With HSE06, we obtain for holes in cubic HoHO (space group F-43m) a Seebeck coefficient at 600 K (doping 1e+18 per cm³) of 841 μV/K, a Seebeck coefficient at 600 K (doping 1e+19 per cm³) of 643 μV/K, a Seebeck coefficient at 600 K (doping 1e+20 per cm³) of 445 μV/K and a Seebeck coefficient at 600 K (doping 1e+21 per cm³) of 249 μV/K.